Formula	Symmetry	Functional	Result
Zr<sub>2</sub>AgZn<sub>16</sub>	R3m, no. 160	r²SCAN	⟨V<sub>Bader</sub>⟩(Zr) 16.7 Å^3; ⟨V<sub>Bader</sub>⟩(Ag) 18.3 Å^3; ⟨V<sub>Bader</sub>⟩(Zn) 14.4 Å^3
Na<sub>3</sub>Cr<sub>2</sub>ZrS<sub>6</sub>	C2/m, no. 12	r²SCAN	⟨V<sub>Bader</sub>⟩(Na) 8.9 Å^3; ⟨V<sub>Bader</sub>⟩(Cr) 10.5 Å^3; ⟨V<sub>Bader</sub>⟩(Zr) 12.4 Å^3; ⟨V<sub>Bader</sub>⟩(S) 28.0 Å^3
Sr2AuNpS5	Cmc21	r²SCAN	⟨V<sub>Bader</sub>⟩(Sr) 18.8 Å^3; ⟨V<sub>Bader</sub>⟩(Au) 23.0 Å^3; ⟨V<sub>Bader</sub>⟩(Np) 18.8 Å^3; ⟨V<sub>Bader</sub>⟩(S) 27.6 Å^3
CaRhPtGa2	P4/nmm	r²SCAN	⟨V<sub>Bader</sub>⟩(Ca) 13.7 Å^3; ⟨V<sub>Bader</sub>⟩(Rh) 21.2 Å^3; ⟨V<sub>Bader</sub>⟩(Pt) 27.8 Å^3; ⟨V<sub>Bader</sub>⟩(Ga) 14.8 Å^3
MgBeS2	I-42d	r²SCAN	⟨V<sub>Bader</sub>⟩(Mg) 6.3 Å^3; ⟨V<sub>Bader</sub>⟩(Be) 2.1 Å^3; ⟨V<sub>Bader</sub>⟩(S) 32.1 Å^3
Hg<sub>3</sub>In<sub>2</sub>Se<sub>5</sub>S	R3, no. 146	r2SCAN+rVV10	⟨V<sub>Bader</sub>⟩(Hg) 25.8 Å^3; ⟨V<sub>Bader</sub>⟩(In) 21.1 Å^3; ⟨V<sub>Bader</sub>⟩(Se) 32.2 Å^3; ⟨V<sub>Bader</sub>⟩(S) 27.9 Å^3
MgPdIr<sub>2</sub>O<sub>6</sub>	Cmmm, no. 65	r²SCAN	⟨V<sub>Bader</sub>⟩(Mg) 5.3 Å^3; ⟨V<sub>Bader</sub>⟩(Pd) 15.1 Å^3; ⟨V<sub>Bader</sub>⟩(Ir) 12.8 Å^3; ⟨V<sub>Bader</sub>⟩(O) 10.9 Å^3
Er<sub>5</sub>CoSb<sub>2</sub>	Pnma, no. 62	r2SCAN+rVV10	⟨V<sub>Bader</sub>⟩(Er) 19.2 Å^3; ⟨V<sub>Bader</sub>⟩(Co) 28.9 Å^3; ⟨V<sub>Bader</sub>⟩(Sb) 37.6 Å^3